Calculated properties

B5N4P (space group I-4m2); HSE06; volume per atom 6.8 Å³ per atom
Ba2CaPd3O6 (space group Fmmm); r²SCAN + SOC; undoped a-axis Seebeck coefficient at 900 K -106 μV K⁻¹; Seebeck coefficient Sb of the undoped material at 900 K -734 μV K⁻¹; undoped thermopower at 900 K with ∇T along c 302 μV K⁻¹
ordered AlSeBr0.25Cl0.25I0.5 (space group P1); HSE06+D3(BJ); lowest zone-center optical phonon frequency (negative if imaginary) 41.02 cm-1
K2ThCl6 (space group P21/c); r²SCAN + SOC; r2SCAN band gap with spin-orbit coupling 5.25 eV
La3CrC3 (space group Cmcm); r2SCAN; plasma energy 2.45 eV; root mean square (RMS) electron velocity on the Fermi surface 3.59 ×10⁵ m/s; interconnect figure of merit ρλ 30.5 ×10⁻¹⁶ Ω m²; minimum plasma energy ħω_p 1.79 eV; plasma frequency along the direction where it is highest 3.39 eV; electrical resistivity times electron mean free path (ρ·λ) for transport along the best axis 16.6 ×10⁻¹⁶ Ω m²
Sr2Mg2Zn15 (space group R-3m); r2SCAN; volume-specific absorption cross-section σ_abs/V of a small sphere in H₂O (400–700 nm) 9.8 μm²/μm³; volume-specific absorption cross-section σ_abs/V of a small sphere in H₂O (700–1350 nm) 3.2 μm²/μm³
CuNiPtS4 (space group Imma); r2SCAN; net spin moment 0.14 μ_B/atom
Ba3Zn2 (space group P4/mmm); r2SCAN; formation energy from the elements -0.13 eV/atom
Y4MgSe7 (space group Cm); r²SCAN+rVV10; hole eff. mass (2° from ab-plane normal) 0.29 m_0; hole effective mass at 2 degrees from the crystallographic a direction 1.1 m_0; mh* along b 2.0 m_0
P63mc CdSe (10-10) on top of P42/n Ag4SiO4 (101); r²SCAN+rVV10 with HSE06 band edges; VBO (CdSe relative to Ag4SiO4) -0.0369 eV; CBO (CdSe relative to Ag4SiO4) -0.377 eV
Ca2AgGa7 (space group P-4m2); r2SCAN; reflectance at 450 nm 62 %; reflectance at 550 nm 57 %; reflectance at 633 nm 59 %; reflectance at 650 nm 59 %
ordered K0.5Na1.5O (space group P-4m2); PBEsol; formation energy from the elements -1.15 eV/atom
Au6ZnGa (space group P-1); r2SCAN; plasma energy 6.69 eV; root mean square (RMS) electron velocity on the Fermi surface 10.9 ×10⁵ m/s; interconnect figure of merit ρλ 12.5 ×10⁻¹⁶ Ω m²; minimum plasma energy ħω_p 6.26 eV; plasma frequency along the direction where it is highest 6.93 eV; electrical resistivity times electron mean free path (ρ·λ) for transport along the best axis 11.9 ×10⁻¹⁶ Ω m²
Li2LaInO4 (space group I-42m); r2SCAN; In 5p PDOS per atom integrated over occupied states 0.8; DOS-weighted average of E − E_VBM over occupied In 5p states -2.19 eV; O 2p PDOS per atom integrated over occupied states 5.0; DOS-weighted average of E − E_VBM over occupied O 2p states -1.22 eV
Hf5Si3N (space group P63/mcm); r2SCAN; L* 74; CIELAB red-green coordinate a* 0.00; yellowness (b*) 0.00; chroma C* 0.00
Fm-3m NaCl (100) on top of Fm-3m ScN (100); r²SCAN+rVV10 with HSE06 band edges; VBO (NaCl relative to ScN) -3.81 eV; CBO (NaCl relative to ScN) 1.95 eV
HfTa2Se6 (space group C2/m); r²SCAN+rVV10; interband ε2 at 3 eV 3.1; interband ε2 at 5 eV 9.2
Y3HfPd12 (space group P4/mmm); r2SCAN; volume-specific absorption cross-section σ_abs/V of a small sphere in H₂O (400–700 nm) 7.4 μm²/μm³; volume-specific absorption cross-section σ_abs/V of a small sphere in H₂O (700–1350 nm) 4.3 μm²/μm³
CsKAuP (space group P21/m); r²SCAN+rVV10; EFG Vzz (Cs) -7.96 ×10²¹ V/m²; EFG asymmetry parameter η at the Cs site 0.95; modulus of the cesium nuclear quadrupole coupling e²Qq/h 0.661 MHz; highest ν_NQR(Cs) 0.128 MHz; EFG Vzz (K) -0.79 ×10²¹ V/m²; EFG asymmetry parameter η at the K site 0.21
Ca2Rh2Sn3 (space group C2/m); r2SCAN; interband ε2 at 3 eV 13; interband ε2 at 5 eV 7.9
YScIn2N4(110) surface (space group P4mm), 11.7 Å thick; HSE06; theoretical bandgap energy 1.68 eV
Na2AcCrH8 (space group P-3m1); r2SCAN; average Bader volume per Na atom 8.5 Å3; average Bader volume per Ac atom 25.8 Å3; average Bader volume per Cr atom 10.6 Å3; average Bader volume per H atom 10.7 Å3
Li4MnWO6 (space group C2); HSE06; theoretical bandgap energy 2.66 eV
FeSi2 (space group P4/mmm), dilute Mg solute; r2SCAN (remark: it replaces Si; with a chemical potential of -0.09 eV for the replaced atom); ΔH_sol (elemental solute reference) 0.62 eV
Hg5ZnS2Te4 (space group P3m1), +1% axial strain in the [1-100] direction; PET-OMat-S (machine-learned potential); E_strained − E_unstrained 0.445 meV/atom; axial stress under uniaxial loading (tensile positive) 0.417 GPa
SrZrN2(10-17) surface (space group R-3m), terminated by a half-occupied layer of Sr over N, from the bulk band edges; HSE06; E_vac − E_CBM 1.53 eV
LaPaC2(01-18) surface (space group R-3m); r2SCAN; γ_surf 1.16 J/m²
TaNbRh2Pt2Zn2 (space group C222); SevenNet-l3i5 (machine-learned potential); lowest zone-center optical phonon frequency (negative if imaginary) 51.73 cm-1
Pb2SiGe2 (space group Cm), -1% axial strain in the [100] direction; PET-MAD-S 1.6 (machine-learned potential); E_strained − E_unstrained 0.651 meV/atom; axial stress under uniaxial loading (tensile positive) -0.711 GPa
I-42d CuGaTe2 (110) on top of F-43m CdSe (110); HSE06 (remark: this method missed its lab check); CBO (CuGaTe2 relative to CdSe) 1.02 eV
Na2NbF7 (space group C2/c); r2SCAN; energy above the convex hull 4 meV/atom; cohesive energy of the solid 4.77 eV/atom; mass density 3.47 g/cm^3
K2Sr2AsP (space group P-4m2); PBEsol; G_Hill 14.02 GPa; VRH-averaged elastic modulus E 36.05 GPa; single-crystal elastic constant C11 45.66 GPa; single-crystal elastic constant C12 23.50 GPa; single-crystal elastic constant C13 14.67 GPa